{"formula": "Y3Ag3Bi4", "sg": "I-43d, #220", "xc": "r2SCAN+rVV10 shifted to the HSE06 gap", "direct contribution to the absorption coefficient at 589 nm [per μm]": 71, "ideal solar conversion efficiency of a 0.5 micron thick PV cell without phonon-assisted absorption [%]": 23.1}
{"formula": "ferroelectric LiTaO3", "case": "P at an interstitial site (P_i), at the allowed chemical potentials that minimize its formation energy", "xc": "r2SCAN with HSE06 band edges", "formation energy (charge +5, Fermi level at VBM) [eV]": -14.35, "formation energy (charge +4, Fermi level at VBM) [eV]": -11.10, "formation energy (charge +3, Fermi level at VBM) [eV]": -8.88, "formation energy (charge -1, Fermi level at VBM) [eV]": 10.02, "formation energy (charge -2, Fermi level at VBM) [eV]": 14.80, "formation energy (charge -3, Fermi level at VBM) [eV]": 18.76}
{"formula": "LuMnF6", "sg": "I4/mmm, #139", "xc": "r2SCAN+U", "formation energy relative to the convex hull [meV per atom]": 67, "density ρ [g cm⁻³]": 4.26}
{"formula": "InAl3SbAs3", "sg": "P3m1", "case": "-1.5% biaxial strain in the (10-10) plane", "xc": "DFT-PBEsol", "lowest optical phonon frequency at Γ (imaginary shown as negative) [1/cm]": 32.95}
{"formula": "Sm6US12", "sg": "R-3, #148", "xc": "r2SCAN+rVV10", "m*_DOS (electrons) [m0]": 20, "conduction band effective density of states N_c at 300 K [cm⁻³]": 2.3e+21, "energy distance from the lowest conduction band to the next [eV]": 0.33, "hole eff. mass [m0]": 3.9, "density-of-states mass m_d* for holes [m0]": 9.2, "effective density of states at the valence band edge at 300 K [cm⁻³]": 7e+20}
{"formula": "Hf3GeO8", "sg": "P-43m, #215", "xc": "DFT-r2SCAN", "static relative permittivity": 20}
{"formula": "Ni6AuCu2Sn3", "sg": "I4/mmm, #139", "xc": "r2SCAN+rVV10", "density of states N(E) averaged over approximately E_F ± 0.4 eV [states/eV per atom]": 0.533}
{"formula": "NiPt2SnSb2", "sg": "P63/mmc", "xc": "DFT-r2SCAN", "G-modulus [GPa]": 43, "E [GPa]": 116}